Q: What does DFT-HSE06 give for triclinic Fe2Si8As3P5 in P1 (ordered P1 structure with 53% unlike-atom pairs)?
A: The volume per atom is 16.5 Å^3/atom.

Q: What does r2SCANh give for monoclinic YSb3Se6 in P21/c?
A: The volume per atom is 30.0 Å^3/atom.

Task: estimate the DFT-r2SCAN result for orthorhombic LaNi4Rh in Cmmm.
Answer: volume per atom 14.7 Å^3/atom

Task: estimate the DFT-HSE06 result for tetragonal Ag5Al2 in I4/mmm.
Answer: volume per atom 16.8 Å^3/atom

Q: What does DFT-HSE06 give for orthorhombic Ti3W5 in Cmmm?
A: The volume per atom is 15.8 Å^3/atom.

Q: What does DFT-r2SCAN give for KPaN2 in R-3m?
A: The volume per atom is 17.9 Å^3/atom.

Q: What does DFT-r2SCAN give for orthorhombic Ba2Fe4CP3 in Amm2?
A: The volume per atom is 17.9 Å^3/atom.

Q: What does DFT-PBEsol give for orthorhombic Cd3HgSe4 in Pmm2?
A: The volume per atom is 28.4 Å^3/atom.

Q: What does r2SCAN+rVV10 give for monoclinic Hg2SnBr8 in C2/m?
A: The volume per atom is 32.9 Å^3/atom.

Q: What does DFT-r2SCAN give for Ti3Cu4Sn2 in P-62m?
A: The volume per atom is 15.9 Å^3/atom.

Q: What does DFT-r2SCAN give for KAl2SbO6 in C2/m?
A: The volume per atom is 13.1 Å^3/atom.

Q: What does DFT-r2SCAN give for ZrTiMoPd in P4mm?
A: The volume per atom is 17.1 Å^3/atom.

Q: What does DFT-r2SCAN give for hexagonal Hf2TiSnB4 in P-6m2?
A: The volume per atom is 12.2 Å^3/atom.

Task: estimate the DFT-r2SCAN result for hexagonal Ag3Ni2O6 in P63/mcm.
Answer: volume per atom 11.6 Å^3/atom

Task: estimate the DFT-r2SCAN result for YScRuRh in F-43m.
Answer: volume per atom 18.0 Å^3/atom

Q: What does DFT-HSE06 give for triclinic Hf7TiO16 in P-1?
A: The volume per atom is 11.3 Å^3/atom.